{"compound": "iron(III) oxyfluoride", "space_group": "P31m", "method": "DFT-HSE06", "magnetization M [μB per atom]": 0.56}
{"compound": "copper tantalum nitride", "space_group": "P2₁/m", "method": "DFT-PBEsol", "formation enthalpy [eV per atom]": -0.63}
{"compound": "ZrCl4", "space_group": "P21/c", "method": "r2SCAN+rVV10", "computed lowest direct bandgap [eV]": 2.54}
{"compound": "dipalladium silicide", "space_group": "P31m", "system": "V(Si)[0] (site 1 of 2), 27-atom simulation cell", "method": "DFT-PBE", "D(E) averaged from about 0.4 eV below to about 0.4 eV above EF [states/eV per atom]": 0.343}